Q: What does r²SCAN give for PdCuC in P-3?
A: The volume of the unit cell (72 atoms) is 861.8 Å³ and the volume per atom is 11.97 Å³.

Q: What does r²SCAN give for NaHoCr2O8 in I-4m2?
A: The volume of the unit cell (24 atoms) is 312.0 Å³.

Task: estimate the MACE-MPA-0 (machine-learned potential) result for D019 NbCo3.
Answer: volume of the unit cell (8 atoms) 97.75 Å³ and volume per atom 12.22 Å³

Task: estimate the r2SCAN+D4 result for KAg2PO4 in I-42m.
Answer: volume of the unit cell (16 atoms) 226.4 Å³ and volume per atom 14.15 Å³

Task: estimate the HSE result for Mg3Zr2TiPd6 in Immm.
Answer: volume of the unit cell 401.8 Å³, number of formula units Z 2 and volume per atom 16.74 Å³

Task: estimate the GGA-PBEsol result for LiInSe2 in Pna2_1.
Answer: volume of the unit cell (Z = 4) 414.8 Å³

Task: estimate the GGA-PBEsol result for tetragonal CaTiO3 perovskite.
Answer: volume of the unit cell (Z = 4) 221.4 Å³

Task: estimate the GGA-PBEsol result for SnGaGe2 in Pmm2.
Answer: volume of the unit cell 81.57 Å³ and number of formula units Z 1

Q: What does r²SCAN give for hcp Ca in P6_3/mmc?
A: The volume of the unit cell (2 atoms) is 86.88 Å³.

Task: estimate the vdW-DF2 result for phenacite-type Ge3N4.
Answer: volume of the unit cell 188.2 Å³ and number of formula units Z 2

Q: What does PET-OMat-S (machine-learned potential) give for Ni3Au2AgPb2 in Amm2?
A: The volume of the unit cell is 300.8 Å³ and the number of formula units Z is 2.

Q: What does r2SCAN+rVV10 give for LuP3O9 in Cc?
A: The volume of the unit cell is 723.3 Å³ and the number of atoms in the cell is 52.